When orthorhombic GaTlPAs (space group Pmm2) is calculated with PBEsol, the unit cell volume is 98.98 Å³ and the number of formula units Z is 1.
When monoclinic ZnMgO₂ (space group Cm) is calculated with PBEsol, the unit cell volume (8 atoms) is 94.86 Å³.